formula; symmetry; theory; remark; result
Hf4ZrN5; R-3m; PBEsol; -; cell volume V (hexagonal axes, 30 atoms) 342.5 Å³
TaCu3; No. 123; r2SCAN; -; cell volume V (4 atoms) 52.48 Å³
LaAlNb2O8; No. 5; PBE; -; "cell volume V 286.2 Å³; number of atoms in the cell 24"
BaSrZn2Sn2; No. 164; r2SCAN; -; "cell volume V 179.3 Å³; number of atoms in the cell 6; volume per atom 29.88 Å³"
WMoRu3Ag3; No. 38; r²SCAN+SOC; -; cell volume V (16 atoms) 246.4 Å³
Ti6WSn; No. 38; r2SCAN; -; "cell volume V (Z = 2) 277.1 Å³; volume per atom 17.32 Å³"
Ca2OTe; No. 122; HSE06; -; cell volume V (16 atoms) 393.7 Å³
barium manganese arsenide (BaMn2As2); No. 139; MACE-MPA-0 (machine-learned potential); not the ground state; "cell volume V (Z = 2) 204.7 Å³; volume per atom 20.47 Å³"
CaLaAgGa; No. 216; r2SCAN; -; "cell volume V 417.8 Å³; number of atoms in the cell 16"
TiNiPd2; No. 22; LDA; -; cell volume V (Z = 4) 210.8 Å³
potassium lithium sulphate (KLiSO4); No. 216; HSE06; -; "cell volume V 447.1 Å³; number of atoms in the cell 28; volume per atom 15.97 Å³"
PbPtO3; No. 227; r2SCAN; -; cell volume V (Z = 16) 1102 Å³
Ta2V3P; No. 194; r2SCAN; -; "cell volume V (12 atoms) 171.8 Å³; volume per atom 14.32 Å³"
BaSrZr2O6; No. 25; MACE-MPA-0 (machine-learned potential); -; "cell volume V 151.4 Å³; number of formula units Z 1"
Sc2ZnSb4; No. 115; PET-MAD-S 1.6 (machine-learned potential); -; "cell volume V 168.9 Å³; number of atoms in the cell 7"
MgPdAl2; No. 63; r2SCAN; -; "cell volume V 274.1 Å³; number of atoms in the cell 16"
Ta4Ir5In; No. 47; r2SCAN; -; cell volume V (10 atoms) 160.6 Å³
SiGe; No. 44; GFN1-xTB (tight binding); -; "cell volume V 277.7 Å³; number of atoms in the cell 12; volume per atom 23.14 Å³"
Hg2GeBi4; No. 6; r²SCAN+rVV10; -; "cell volume V 1763 Å³; number of formula units Z 8"
Zr3Sn; No. 194; r2SCAN; -; cell volume V (8 atoms) 178.6 Å³
Ti6Al2P; No. 189; r2SCAN; -; "cell volume V 145.6 Å³; number of formula units Z 1"
CoMoN2; No. 186; r2SCAN; doubtful; "cell volume V 82.27 Å³; number of atoms in the cell 8"
LiBiO3; C2/m; MACE-MPA-0 (machine-learned potential); -; cell volume V (Z = 4) 283.0 Å³
half-Heusler HfNiSi; -; PET-OMat-S+D3(BJ) (machine-learned potential); -; "cell volume V 186.6 Å³; number of formula units Z 4"